{"compound": "CrCuNaCl6", "space_group": "#5", "method": "r2SCAN+U", "formation energy [eV per atom]": -1.32}
{"compound": "Mo4WCu5Sr10O30", "space_group": "#12", "method": "r²SCAN", "formation energy [eV per atom]": -2.42}
{"compound": "stibnite Sb2S3", "space_group": "Pnma", "method": "PBE+D3", "formation energy [eV per atom]": -0.32, "experiment": "formation enthalpy -158 kJ/mol (orthorhombic)"}
{"compound": "NbHfSc2N4", "space_group": "#10", "method": "r²SCAN", "formation energy [eV per atom]": -1.92}
{"compound": "Ni3Si", "space_group": "Pm-3m", "method": "r²SCAN", "formation energy [eV per atom]": -0.44, "experiment": "formation enthalpy -35.5 kcal/mol, or -0.385 eV/atom (298 K)"}
{"compound": "omeiite (OsAs2)", "space_group": "Pnnm", "method": "BLYP", "remark": "doubtful: it includes the strain energy of another functional's geometry", "formation energy [eV per atom]": 0.00}
{"compound": "Mg2CuGa8", "space_group": "P4/mmm", "method": "r²SCAN", "formation energy [eV per atom]": -0.03}
{"compound": "Zr2ScYAs4", "space_group": "#10", "method": "r²SCAN", "formation energy [eV per atom]": -1.49}